Simulation summary

r2SCAN meta-GGA predicts that tetragonal MoAgZn₂ in P4/mmm has an electric field gradient Vzz at Zn of -2.82 ×10²¹ V/m², a (Vxx − Vyy)/Vzz at the Zn site of 0.00, an absolute value of eQV_zz/h at the zinc nucleus of 8.33 MHz and a maximum zinc nuclear quadrupole resonance (NQR) frequency of 2.50 MHz.

MS2 gives tetragonal BaMgO₂ in P4/nmm an E_form of -2.76 eV per atom.

r2SCAN meta-GGA predicts that monoclinic SrZnC in C2/m has an average volume per atom of 22.2 A^3/atom.

SevenNet-0 (machine-learned potential) gives Cs2LiLuI6 in P4/mmm (P4/mmm order with 67% unlike pairs) a ΔE vs. Fm3̄m order of 30.25 meV per atom.

r²SCAN+rVV10 gives monoclinic Ag₂NbF₈ in C2/m a single-crystal elastic constant C46 of 1.5 GPa.

DFT (PBEsol) predicts that rhombohedral CuAl₄Si in R3̄m (keeping the PtAl₄Si lattice) has a phonon contribution to the basal-plane electrical resistivity at 300 K of 11.96 μΩ cm, a c-axis electron-phonon resistivity at 300 K of 21.89 μΩ cm, an electron-phonon coupling strength λ of 0.518 and an electronic mean free path ℓ at 300 K of 8.822 nm.

r2SCAN meta-GGA predicts that Gd2Co2Al in Immm has a net magnetization of 2.60 Bohr magnetons per atom.

r²SCAN+rVV10 gives the tetragonal Sn(110)/perovskite Ti₃AlC(100) interface, lattice match 3 an ideal work of separation (W_sep) of 2.15 J/m^2, a minimum atom–atom distance between film and substrate of 2.33 Å and a work function difference (Sn minus Ti₃AlC) of 0.180 eV.

PET-OMat-S (machine-learned potential) gives monoclinic Na₂LiI₃Br₆ in C2/m an E_form of -0.96 eV per atom.

r²SCAN+U gives CoTa2O6 in P42/mnm (remark: without LO-TO splitting) a highest Γ-point phonon frequency of 888 cm-1.

r2SCAN meta-GGA gives rhombohedral AuTaBr₆ in R3̄ (at a pressure of 8 GPa) an average electron effective mass of 0.95 m_0.

r²SCAN+rVV10 predicts that monoclinic Rb₂CaUSe₄ in P2/m has a net magnetization of 0.25 Bohr magnetons per atom.

r2SCAN meta-GGA predicts that interfacial S_Si in the abrupt model of SiO₂ on Si(111) (at a coverage of 0.49 × 10¹⁴ atoms cm⁻²) (remark: another sort of site lies lower; an idealized interface; this method failed its lab check) has a segregation energy from bulk Si of -0.33 eV and an electron potential energy step due to the dopant, SiO₂ side minus Si side of -0.42 eV.

r²SCAN shifted to the HSE06 gap gives trigonal copper(I) hexafluoroarsenate in P3̄1c a long-wavelength refractive index of 1.89, an ε∞ of 3.56, an index of refraction at 589 nm of 2.10, an optical birefringence (λ → ∞) of 0.104, a birefringence at 589 nm of 0.331 and a photon energy at which the direct absorption coefficient reaches 1 μm⁻¹ of 1.63 eV.

r2SCAN meta-GGA gives hexagonal ordered Ba₀.₅Ca₀.₅Ag₂ in P6/mmm an unscreened Drude ħω_p of 4.28 eV, a minimum unscreened plasma energy over polarizations of 3.10 eV, a lowest-energy plasmon of 8.07 eV, a localized surface plasmon resonance quality factor −ε1/ε2 at 633 nm of 0.84, an absorptance averaged over the solar spectrum in the opaque limit of 36 % and a visible transmittance T_vis at a film thickness of 10 nm of 43 %.

r2SCAN meta-GGA predicts that tetragonal TiNb₁₄In in P4/mmm has an interband imaginary permittivity ε″ at 3 eV of 18 and an interband imaginary permittivity ε″ at 5 eV of 16.

r2SCAN meta-GGA gives cubic calcium scandium oxide in Fd3̄m a pressure derivative of the band gap of 8.1 meV/GPa, a theoretical change in band gap per unit volumetric strain of -1.18 eV, a theoretical volume deformation potential of the minimum direct band gap of -1.84 eV and a bulk modulus under hydrostatic loading of 146 GPa.

r2SCAN meta-GGA predicts that tetragonal Ti₂RhPtCu₂Al₂ in P4̄m2 has a shear modulus of elasticity of 49.9 GPa, a modulus of elasticity of 137 GPa, a Poisson ratio of 0.37, a ρ_calc of 8.49 g cm⁻³, a bulk modulus under hydrostatic loading of 179 GPa and a universal elastic anisotropy (AU) of 2.8.

r2SCAN meta-GGA predicts that hexagonal Zr₃Ir₂In₃ in P6̄2m has a DOS(EF) (with SOC) of 0.31 per eV per atom.

r2SCAN meta-GGA predicts that Co8RuSe8 in Fm-3m has an average volume per atom of 16.7 A^3/atom.

r²SCAN+rVV10 predicts that triclinic C₇H₁₃ClN₂O in P1̄ has a hole mass mh at 7° off the b-axis of 3.4 m_0 and a valence-band hole effective mass at an angle of 7° to the reciprocal axis a* of 9.2 m_0.

r²SCAN+U gives orthorhombic KSrCrO₄ in Pnma an electric field gradient Vzz at K of 1.21 ×10²¹ V/m², a (Vxx − Vyy)/Vzz at the K site of 0.54, an absolute value of eQV_zz/h at the potassium nucleus of 1.77 MHz, a maximum potassium nuclear quadrupole resonance (NQR) frequency of 0.928 MHz, an electric field gradient Vzz at Sr of -6.50 ×10²¹ V/m² and a (Vxx − Vyy)/Vzz at the Sr site of 0.89.

r2SCAN meta-GGA predicts that monoclinic Mg₈Rh₂Ga in C2/m has an interband imaginary permittivity ε″ at 0.5 eV of 69, an interband imaginary permittivity ε″ at 0.75 eV of 53, an interband imaginary permittivity ε″ at 1 eV of 41, an interband imaginary permittivity ε″ at 1.25 eV of 39, an interband imaginary permittivity ε″ at 1.5 eV of 36 and an interband imaginary permittivity ε″ at 2 eV of 25.

r²SCAN+rVV10 gives L11 NiCu an E_form of 0.04 eV per atom.

r²SCAN with HSE06 band edges gives a C dopant on a N site in sodalite-type Mg₄P₆N₁₂S (at the chemical potential limit most favorable to the defect) a defect formation energy E^f for a mid-gap Fermi level of 1.90 eV.

HSE06+D3 gives orthorhombic (CH₃NH₃)₂HgI₄ in Cmce a theoretical bandgap energy of 1.80 eV.

r2SCAN meta-GGA gives trigonal Ca₃Pt₉SiB₂ in P3̄m1 an unscreened Drude ħω_p of 3.53 eV, a minimum unscreened plasma energy over polarizations of 3.42 eV, a lowest-energy plasmon of 12.72 eV, an absorptance averaged over the solar spectrum in the opaque limit of 44 %, a visible transmittance T_vis at a film thickness of 10 nm of 19 % and an energy width ΔE of the hyperbolic window of 0.00 eV.

r2SCAN meta-GGA gives orthorhombic La₃Ga₃Si in Imm2 an average Bader volume per La atom of 26.0 Å³, an average Bader volume per Ga atom of 26.0 Å³ and an average Bader volume per Si atom of 24.7 Å³.

r2SCAN meta-GGA gives cubic Ba₆CmO₈ in Fm3̄m an electric field gradient Vzz at Ba of 15.1 ×10²¹ V/m², a (Vxx − Vyy)/Vzz at the Ba site of 0.83, an absolute value of eQV_zz/h at the barium nucleus of 86.3 MHz and a maximum barium nuclear quadrupole resonance (NQR) frequency of 47.9 MHz.

HSE06 with spin–orbit coupling gives In0.8125Al0.1875As0.875P0.125/In0.25Ga0.75As on InP(001) a conduction band offset (In₀.₂₅Ga₀.₇₅As relative to In₀.₈₁₂₅Al₀.₁₈₇₅As₀.₈₇₅P₀.₁₂₅) of -0.078 eV, a valence band offset (In₀.₈₁₂₅Al₀.₁₈₇₅As₀.₈₇₅P₀.₁₂₅ relative to In₀.₂₅Ga₀.₇₅As) of -0.179 eV, a theoretical band gap of In₀.₈₁₂₅Al₀.₁₈₇₅As₀.₈₇₅P₀.₁₂₅ of 0.865 eV and a theoretical band gap of In₀.₂₅Ga₀.₇₅As of 0.609 eV.

HSE06 hybrid DFT predicts that the (011̄2) surface plane of rhombohedral FeAlF₆ in R3̄ (terminated by F over 2 F, from the bulk band edges) has a surface electron affinity χ of 7.12 eV.

r2SCAN meta-GGA gives CsH2I in Pmmn (+0.8% biaxial strain in the (001) plane) a lowest q = 0 optical phonon frequency ν_opt (minus sign if imaginary) of -167.7 cm-1, an orientationally averaged electronic relative permittivity εr,∞ of 2.633 and a zero-frequency electronic refractive index (directional average) of 1.623.